Computed values

| Compound | Symmetry | Case | Method | Remark | Formation energy [eV atom⁻¹] | experiment |
|---|---|---|---|---|---|---|
| cubic niobium iron carbide Nb4Fe2C | Fd-3m | - | r2SCAN | - | -0.2 | - |
| BaSbAsO6 | P312 | - | rev-vdW-DF2 | doubtful: it includes the strain energy of another functional's geometry | -2.0 | - |
| Pb2MgTeO8 | Cmmm | - | r2SCAN | - | -1.3 | - |
| hexagonal Mg-Zr compound MgZr3 | P6_3/mmc | - | r2SCAN | - | 0.0 | - |
| AgInZrTe4 | Cm | - | r2SCAN+rVV10 | - | -0.6 | - |
| AgIBr | P-1 | - | r2SCAN+rVV10 | - | -0.3 | - |
| ScHfCoIr | F-43m | - | r2SCAN | - | -0.8 | - |
| HfZrTi2S4Se4 | C2/m | - | rVV10 | - | -1.4 | - |
| trigonal TaSn4S7Se3 | P3m1 | - | MS0 | doubtful: it includes the strain energy of another functional's geometry | -0.5 | - |
| tetragonal Mo-Cu-Zn compound MoCuZn | P4mm | - | PET-OMAD-S (machine-learned potential) | - | 0.1 | - |
| W0.5Rh0.5O2 | P42/mnm | random alloy | r2SCAN+U | - | -1.6 | - |
| monoclinic KTmSiS4 | P2_1 | - | r2SCAN | - | -1.6 | - |
| orthorhombic In5P3Te3 | Pmm2 | - | r2SCAN+rVV10 | - | -0.4 | - |
| orthorhombic La-Ni compound LaNi | Cmcm | - | r2SCAN | - | -0.3 | formation enthalpy = -49.6 kJ/mol (CrB type) |
| trigonal ordered Ba0.75Sr0.25Zn2 | P3m1 | - | r2SCAN | - | -0.2 | - |
| orthorhombic Sn2CdPb2SeTe4 | Amm2 | - | mBEEF | doubtful: it includes the strain energy of another functional's geometry | -0.3 | - |
| full-Heusler Ru2TiSi | - | - | PBE+D3 | - | -0.9 | - |
| cubic Sc-Ti-Re compound ScTiRe4 | F-43m | - | HSE06 | doubtful: it includes the strain energy of another functional's geometry | -0.3 | - |
| monoclinic Y4CuSeS2 | P2/m | - | r2SCAN | - | -1.7 | - |
| orthorhombic hafnium titanium nitride HfTiN | Cmmm | - | r2SCAN | - | -1.4 | - |
| InAl2GaSb3As | Pm | - | SG4 | - | -0.1 | - |
| monoclinic Ag2MoO2F4 | C2/m | - | r2SCAN+rVV10 | - | -1.8 | - |
| orthorhombic Zr-Ga-Al compound Zr2GaAl2 | Fdd2 | - | r2SCAN | - | -0.6 | - |
| tetragonal LaAgOSe | P4/nmm | - | HSE06 | - | -2.2 | - |